First-principles data

crystal & space group & functional & result \\
\hline
AgCu6 & Immm & PET-OMat-S (machine-learned potential) & unit-cell volume (Z = 2) 177.7 Å³; volume per atom 12.69 Å³ \\
O4Tl3V & I-43m & r2SCAN & unit-cell volume (16 atoms) 305.1 Å³; volume per atom 19.07 Å³ \\
Ga2HgO6Sr2 & R-3m & MACE-MPA-0 (machine-learned potential) & unit-cell volume (hexagonal axes) 566.1 Å³; number of formula units Z 3; volume per atom 17.16 Å³ \\
AlB2Na3O6 & P-1 & r2SCAN & unit-cell volume (Z = 1) 119.9 Å³ \\
CoHf3Sb2Zr3 & P-62m & HSE06 & unit-cell volume (Z = 1) 186.2 Å³ \\
Al5PtTi2 & Cmmm & optB88-vdW & unit-cell volume (Z = 2) 246.6 Å³; volume per atom 15.41 Å³ \\
Ga2Ti5N3 & R-3m & r2SCAN & unit-cell volume (hexagonal axes) 366.3 Å³; number of atoms in the cell 30 \\
In4AlP2Sb3 & Imm2 & MACE-MPA-0 (machine-learned potential) & unit-cell volume 609.4 Å³; number of formula units Z 2 \\
Mo3N4P & Pnma & r2SCAN+rVV10 & unit-cell volume 337.9 Å³; number of formula units Z 4 \\
berndtite (S2Sn) & P-3m1 & PBE+D3(BJ) & unit-cell volume 67.39 Å³; number of formula units Z 1 \\
AlBCu2S4 & C2 & PBEsol+D3 & unit-cell volume 250.1 Å³; number of atoms in the cell 16 \\
Te3TiZr & P21/m & r2SCAN+rVV10 & unit-cell volume 267.3 Å³; number of atoms in the cell 10 \\